Computed values

Formula  Symmetry  Theory  Magnetization M [μB per atom]
YB<sub>2</sub>C<sub>2</sub>  P4/mbm  DFT-r2SCAN  0.00